DFT results

formula, space group, theory, remark, result
ordered AlAs0.5Sb0.5, P3m1, PBEsol, doubtful, unit cell volume (4 atoms) 104.1 Å³
Y2O3, Pbcn, r2SCAN, -, unit cell volume 281.9 Å³; number of formula units Z 4
Pt2Si, Fm-3m, LDA, -, cell volume 179.7 Å³; number of atoms in the cell 12; volume per atom 14.97 Å³
Cu2Au2In5Sn3, Fmm2, HSE12s, -, conventional cell volume (48 atoms) 1105 Å³
Ta3Mo4, I4/mmm, r2SCAN, -, cell volume 231.6 Å³; number of atoms in the cell 14
Ti2ZnPb, P4/mmm, HSE06, -, unit cell volume (4 atoms) 70.95 Å³; volume per atom 17.74 Å³
Ni2AuIn, P4/mmm, r2SCAN, -, volume of the conventional unit cell 57.64 Å³; number of formula units Z 1
Mg7WO8(O2)4, P1, r2SCAN, -, unit-cell volume (Z = 1) 240.0 Å³; volume per atom 10.00 Å³
Th2MnSi2, P4/mbm, r2SCAN, -, cell volume (10 atoms) 225.2 Å³; volume per atom 22.52 Å³
BiInSe3, P21/m, HSE06+D3, -, cell volume V (Z = 2) 257.4 Å³
HfNbAg, P4/nmm, r2SCAN, -, unit cell volume (6 atoms) 113.0 Å³
GdNi2Hg, Pmma, r2SCAN, -, cell volume V (8 atoms) 139.7 Å³
NiCo2Ga3, P4/mmm, MS1, -, cell volume V 69.67 Å³; number of atoms in the cell 6
PrAlO3, R-3c, r2SCAN+D3, -, volume of the unit cell (hexagonal axes) 319.5 Å³; number of formula units Z 6
Ti2GaO, R3m, r2SCAN, -, "unit cell volume (hexagonal axes, Z = 3) 152.7 Å³; volume per atom 12.73 Å³"
Ni3Cu, C2/m, MEAM (force field), -, unit cell volume 89.03 Å³; number of atoms in the cell 8; volume per atom 11.13 Å³
B2 NiAl, Pm-3m, r2SCAN, -, conventional cell volume (2 atoms) 23.42 Å³
LiInTiO4, Imma, r2SCAN, -, unit cell volume 331.8 Å³; number of formula units Z 4
Hf2RuNiSi2, R-3m, LDA, -, "unit cell volume (hexagonal axes, Z = 3) 298.7 Å³; volume per atom 16.60 Å³"
CaCo2B2O, I4/mmm, HSE06, -, volume of the conventional unit cell 121.4 Å³; number of atoms in the cell 12; volume per atom 10.11 Å³
Mn2B, I4/mcm, HSE06, -, volume of the conventional unit cell (12 atoms) 100.2 Å³
BeSnP2, I-42d, HSE06, -, unit-cell volume 315.2 Å³; number of atoms in the cell 16; volume per atom 19.70 Å³
CuF, F-43m, "MACE-MPA-0 (a learned potential that was trained on PBE), at its own relaxed structure and not DFT's", -, unit cell volume (Z = 4) 110.7 Å³; volume per atom 13.84 Å³
CuCdHgAlS4, I-4, r2SCAN, -, unit cell volume (16 atoms) 347.5 Å³